Calculated properties

formula & symmetry & method & remark & result \\
\hline
BaSrAgSb & F$\bar{4}$3m & r²SCAN & - & cell volume (Z = 4) 541.4 Å³ \\
Zr$_{3}$Pb & Cmcm & r²SCAN & - & volume of the conventional unit cell 367.0 Å³; number of atoms in the cell 16 \\
BaCdAsF & P4/nmm & r2SCAN+rVV10 & - & volume of the conventional unit cell (Z = 2) 183.7 Å³; volume per atom 22.96 Å³ \\
RbIrGe & P4/nmm & PBE & - & volume of the conventional unit cell (Z = 2) 197.3 Å³; volume per atom 32.88 Å³ \\
TiTa2Pt & Ama2 & HISS & - & volume of the conventional unit cell (Z = 4) 264.8 Å³ \\
HfSnO$_{4}$ & Cmmm & r²SCAN & - & unit cell volume (12 atoms) 147.6 Å³ \\
Au$_{6}$GaAlCl$_{12}$ & R$\bar{3}$m & SevenNet-l3i5 (machine-learned potential) & doubtful: it relaxed to a cell whose proportions differ from the given one's by over 8% & unit cell volume (hexagonal axes) 1634 Å³; number of formula units Z 3 \\
ordered In$_{0.75}$Ga$_{0.25}$Se & Cm & PET-OMAD-S+D3(BJ) (machine-learned potential) & - & conventional cell volume (32 atoms) 841.8 Å³; volume per atom 26.31 Å³ \\
MgCd3O4 & P-43m & HSE06 & - & volume of the conventional unit cell 120.6 Å³; number of formula units Z 1 \\
HfZr$_{2}$NbN$_{4}$ & P$\bar{6}$m2 & LDA & - & volume of the conventional unit cell (8 atoms) 88.84 Å³; volume per atom 11.10 Å³ \\
TeBiCl & Cmc21 & PET-MAD-S 1.6+D3(BJ) (machine-learned potential) & - & unit cell volume 393.6 Å³; number of atoms in the cell 12; volume per atom 32.80 Å³ \\
Ta$_{7}$W & Cmmm & PET-MAD-S 1.6 (machine-learned potential) & - & cell volume V (Z = 2) 284.9 Å³ \\